{"formula": "CuGaTeSe", "sg": "Cc", "case": "Cu vacancy, in the growth that favours it most", "xc": "r2SCAN+rVV10 with HSE06 band edges", "formation energy with Fermi level at valence band top (charge 0) [eV]": 0.42, "formation energy with Fermi level at valence band top (charge -1) [eV]": 0.45}
{"formula": "monoclinic V₂O₃(SeO₃)₂", "sg": "P2₁/c", "case": "vanadium interstitial, in the growth that favours it most", "xc": "r2SCAN+rVV10 with HSE06 band edges", "remark": "further charges may be stable", "formation energy with Fermi level at valence band top (charge +4) [eV]": -5.46, "formation energy with Fermi level at valence band top (charge +3) [eV]": -4.29, "formation energy with Fermi level at valence band top (charge +2) [eV]": -2.43}
{"formula": "monoclinic ordered ZnTe₀.₅Se₀.₅", "sg": "Cm", "case": "Te vacancy (VTe), site 2a at 0.68 0 0.54, in the growth that favours it most", "xc": "r2SCAN+rVV10 with HSE06 band edges", "remark": "further charges may be stable", "formation energy with Fermi level at valence band top (charge +2) [eV]": 0.71, "formation energy with Fermi level at valence band top (charge +1) [eV]": 2.10, "formation energy with Fermi level at valence band top (charge 0) [eV]": 2.50, "formation energy with Fermi level at valence band top (charge -1) [eV]": 4.22, "formation energy with Fermi level at valence band top (charge -2) [eV]": 5.75, "formation energy with Fermi level at valence band top (charge -3) [eV]": 8.56}
{"formula": "Sr2CrN3", "sg": "P-1", "case": "Si on N's site, site 2i at 0.31 0.92 0.49, in the growth that favours it most", "xc": "r2SCAN with HSE06 band edges", "formation energy with Fermi level at valence band top (charge +1) [eV]": 2.73, "formation energy with Fermi level at valence band top (charge 0) [eV]": 3.31, "formation energy with Fermi level at valence band top (charge -1) [eV]": 4.54}